## BeCa2CrN4 (#82)
r2SCAN+rVV10 results
unit cell volume: 188.6 Å³
number of atoms in the cell: 16